Within r2SCAN+rVV10, CsVS2 (C2/c) (at 600 K) is found to have a phonon thermal conductivity in the a direction inside one 100 nm grain of 0.66 W/m-K, an intragranular κ_lat along the b axis (grain size 100 nm) of 0.35 W/m-K and a phonon thermal conductivity in the c direction inside one 100 nm grain of 2.2 W/m-K.

Within r2SCAN meta-GGA, monoclinic Sc2(SeO3)(SeO4)(TeO3) (P21/c) (T = 300 K) is found to have a phonon thermal conductivity in the a direction inside one 100 nm grain of 1.2 W/m-K, an intragranular κ_lat along the b axis (grain size 100 nm) of 1.1 W/m-K and a phonon thermal conductivity in the c direction inside one 100 nm grain of 0.81 W/m-K.

Within r2SCAN+U, SrMoSbO6 (P-31c) (at 300 K) is found to have a phonon thermal conductivity in the a direction inside one 100 nm grain of 2.9 W/m-K, an intragranular κ_lat along the b axis (grain size 100 nm) of 2.9 W/m-K and a phonon thermal conductivity in the c direction inside one 100 nm grain of 1.6 W/m-K.

Within r2SCAN meta-GGA, monoclinic Cu2Ge3O8 (C2/m) (T = 600 K) is found to have a phonon thermal conductivity in the a direction inside one 100 nm grain of 3.1 W/m-K, an intragranular κ_lat along the b axis (grain size 100 nm) of 4.7 W/m-K and a phonon thermal conductivity in the c direction inside one 100 nm grain of 4.1 W/m-K.

monoclinic Sr3SeO6 (P21/c) (T = 300 K) was studied in r2SCAN meta-GGA, where its phonon thermal conductivity in the a direction inside one 100 nm grain equals 1.4 W/m-K, its intragranular κ_lat along the b axis (grain size 100 nm) equals 1.4 W/m-K and its phonon thermal conductivity in the c direction inside one 100 nm grain equals 1.5 W/m-K.

Within r2SCAN meta-GGA, rhombohedral CuInF6 (R-3) (T = 600 K) is found to have a phonon thermal conductivity in the a direction inside one 100 nm grain of 2.5 W/m-K, an intragranular κ_lat along the b axis (grain size 100 nm) of 2.5 W/m-K and a phonon thermal conductivity in the c direction inside one 100 nm grain of 3.4 W/m-K.

Within r2SCAN meta-GGA, orthorhombic MgTa2S4 (Imm2) (T = 600 K) is found to have a phonon thermal conductivity in the a direction inside one 100 nm grain of 6.8 W/m-K, an intragranular κ_lat along the b axis (grain size 100 nm) of 1.8 W/m-K and a phonon thermal conductivity in the c direction inside one 100 nm grain of 6.1 W/m-K.

Within r2SCAN+U, monoclinic CuNiF4 (P21/c) (T = 300 K) is found to have a phonon thermal conductivity in the a direction inside one 100 nm grain of 6.2 W/m-K, an intragranular κ_lat along the b axis (grain size 100 nm) of 4.5 W/m-K and a phonon thermal conductivity in the c direction inside one 100 nm grain of 4.2 W/m-K.

rhombohedral BiScS3 (R3c) (T = 300 K) was studied in r2SCAN meta-GGA, where its phonon thermal conductivity in the a direction inside one 100 nm grain equals 1.5 W/m-K, its intragranular κ_lat along the b axis (grain size 100 nm) equals 1.5 W/m-K and its phonon thermal conductivity in the c direction inside one 100 nm grain equals 1.7 W/m-K.

Within r2SCAN meta-GGA, orthorhombic ScUS3 (Cmcm) (T = 600 K) is found to have a phonon thermal conductivity in the a direction inside one 100 nm grain of 2.4 W/m-K, an intragranular κ_lat along the b axis (grain size 100 nm) of 0.84 W/m-K and a phonon thermal conductivity in the c direction inside one 100 nm grain of 1.7 W/m-K.

rhombohedral Ba6Sc2W3O18 (R-3m) (T = 300 K) was studied in r2SCAN meta-GGA, where its phonon thermal conductivity in the a direction inside one 100 nm grain equals 2.9 W/m-K, its intragranular κ_lat along the b axis (grain size 100 nm) equals 2.9 W/m-K and its phonon thermal conductivity in the c direction inside one 100 nm grain equals 2.0 W/m-K.

orthorhombic LiMn4O8 (P212121) (T = 600 K) was studied in r2SCAN+U, where its phonon thermal conductivity in the a direction inside one 100 nm grain equals 4.2 W/m-K, its intragranular κ_lat along the b axis (grain size 100 nm) equals 4.2 W/m-K and its phonon thermal conductivity in the c direction inside one 100 nm grain equals 4.1 W/m-K.

monoclinic BaCrTeO6 (C2) (T = 300 K) was studied in r2SCAN meta-GGA, where its phonon thermal conductivity in the a direction inside one 100 nm grain equals 3.1 W/m-K, its intragranular κ_lat along the b axis (grain size 100 nm) equals 3.1 W/m-K and its phonon thermal conductivity in the c direction inside one 100 nm grain equals 1.6 W/m-K.

SnSiS3 (P21/c) (at 300 K) was studied in r2SCAN+rVV10, where its phonon thermal conductivity in the a direction inside one 100 nm grain equals 0.53 W/m-K, its intragranular κ_lat along the b axis (grain size 100 nm) equals 0.78 W/m-K and its phonon thermal conductivity in the c direction inside one 100 nm grain equals 1.7 W/m-K.

Within r2SCAN+U, orthorhombic Sr4FePtO8 (Cmmm) (T = 300 K) is found to have a phonon thermal conductivity in the a direction inside one 100 nm grain of 2.4 W/m-K, an intragranular κ_lat along the b axis (grain size 100 nm) of 2.2 W/m-K and a phonon thermal conductivity in the c direction inside one 100 nm grain of 2.4 W/m-K.

Within r2SCAN+rVV10, monoclinic RbSc5Te8 (C2/m) (T = 600 K) is found to have a phonon thermal conductivity in the a direction inside one 100 nm grain of 0.43 W/m-K, an intragranular κ_lat along the b axis (grain size 100 nm) of 0.79 W/m-K and a phonon thermal conductivity in the c direction inside one 100 nm grain of 0.37 W/m-K.

monoclinic Nd2CoMnO6 (P21/c) (T = 600 K) was studied in r2SCAN+U, where its phonon thermal conductivity in the a direction inside one 100 nm grain equals 2.5 W/m-K, its intragranular κ_lat along the b axis (grain size 100 nm) equals 2.1 W/m-K and its phonon thermal conductivity in the c direction inside one 100 nm grain equals 2.6 W/m-K.

tetragonal YbBi2O4Br (P4/mmm) (T = 600 K) was studied in r2SCAN meta-GGA, where its phonon thermal conductivity in the a direction inside one 100 nm grain equals 3.9 W/m-K, its intragranular κ_lat along the b axis (grain size 100 nm) equals 3.9 W/m-K and its phonon thermal conductivity in the c direction inside one 100 nm grain equals 0.61 W/m-K.

monoclinic V2MoF8 (C2/m) (T = 600 K) was studied in r2SCAN+U, where its phonon thermal conductivity in the a direction inside one 100 nm grain equals 2.3 W/m-K, its intragranular κ_lat along the b axis (grain size 100 nm) equals 3.1 W/m-K and its phonon thermal conductivity in the c direction inside one 100 nm grain equals 2.1 W/m-K.

rhombohedral BaMn2(PO4)2 (R-3) (T = 300 K) was studied in r2SCAN+U, where its phonon thermal conductivity in the a direction inside one 100 nm grain equals 2.3 W/m-K, its intragranular κ_lat along the b axis (grain size 100 nm) equals 2.3 W/m-K and its phonon thermal conductivity in the c direction inside one 100 nm grain equals 1.1 W/m-K.

Within r2SCAN meta-GGA, orthorhombic La2MnN3 (Immm) (T = 300 K) is found to have a phonon thermal conductivity in the a direction inside one 100 nm grain of 7.2 W/m-K, an intragranular κ_lat along the b axis (grain size 100 nm) of 8.4 W/m-K and a phonon thermal conductivity in the c direction inside one 100 nm grain of 5.3 W/m-K.

rhombohedral CaMgSe2 (R-3m) (T = 300 K) was studied in r2SCAN meta-GGA, where its phonon thermal conductivity in the a direction inside one 100 nm grain equals 4.2 W/m-K, its intragranular κ_lat along the b axis (grain size 100 nm) equals 4.2 W/m-K and its phonon thermal conductivity in the c direction inside one 100 nm grain equals 4.5 W/m-K.

Within r2SCAN+rVV10, trigonal WMoSe3S (P3m1) (T = 600 K) is found to have a phonon thermal conductivity in the a direction inside one 100 nm grain of 18 W/m-K, an intragranular κ_lat along the b axis (grain size 100 nm) of 18 W/m-K and a phonon thermal conductivity in the c direction inside one 100 nm grain of 0.30 W/m-K.

monoclinic K4Na2TeO6 (P21/c) (T = 300 K) was studied in r2SCAN meta-GGA, where its phonon thermal conductivity in the a direction inside one 100 nm grain equals 1.2 W/m-K, its intragranular κ_lat along the b axis (grain size 100 nm) equals 1.3 W/m-K and its phonon thermal conductivity in the c direction inside one 100 nm grain equals 1.4 W/m-K.